First-principles data

CuCd2GaTe4 [I-42m] by r2SCAN+rVV10 -> G 18.7 GPa, E 49.7 GPa, Poisson coefficient 0.33, ρ_calc 5.90 g/cc, B 49.0 GPa, universal anisotropy factor A_U 0.76
beta-trisilicon tetranitride, (C_Si–Ti_Si) defect complex by hybrid DFT (HSE06) (remark: another spin is within 0.1 eV) -> magnetic moment (q = -2) 0 Bohr magnetons